divanadium pentoxide (V₂O₅) (Cc), fluorine incorporated on the oxygen sublattice, Wyckoff site 4a, (x, y, z) = (0.39, 0.24, 0.61), atomic chemical potentials minimizing the defect formation energy | r²SCAN with HSE06 band edges (remark: further charges may be stable) | energy of formation for net charge +1 with the electron chemical potential at the VBM -2.08 eV
Pd₄GeP (Pnma) | r2SCAN | principal EFG component V_zz at the Ge site 7.28 ×10²¹ V/m² | electric field gradient asymmetry η at the germanium nucleus 0.74 | Ge quadrupolar coupling magnitude 34.5 MHz | highest Ge NQR frequency 5.48 MHz | principal EFG component V_zz at the P site -2.31 ×10²¹ V/m² | electric field gradient asymmetry η at the phosphorus nucleus 0.57